DFT results

crystal; symmetry; theory; mean atomic volume Vat (T = 300 K) [Å³ per atom]; ρ(300 K) [g/cc]; bulk modulus K0 in the static approximation [GPa]
Cu2Al2SeS3; C2; r²SCAN; 19.31; 3.83; 84